DFT results

- LuYO2F2 in R3m: an estimate of Ce³⁺'s light (r2SCAN+U ΔSCF and a learned potential's force constants, scaled to measurement) estimated energy of Ce³⁺'s 5d-4f emission 3.20 eV
- LaGeSbO6 in P312: an estimate of Ce³⁺'s light (r2SCAN+U ΔSCF and a learned potential's force constants, scaled to measurement) estimated energy of Ce³⁺'s 5d-4f emission 3.53 eV
- Ca6SnO8 in No. 225: an estimate of Ce³⁺'s light (r2SCAN+U ΔSCF and a learned potential's force constants, scaled to measurement) estimated energy of Ce³⁺'s 5d-4f emission 2.43 eV